DFT results

Q: What does r2SCAN give for double perovskite Sr2FeOsO6?
A: The unit cell volume (20 atoms) is 243.0 Å³ and the volume per atom is 12.15 Å³.

Q: What does r2SCAN give for Ba2CoF6 (I4/mmm, tetragonal)?
A: The cell volume V is 268.9 Å³ and the number of formula units Z is 2.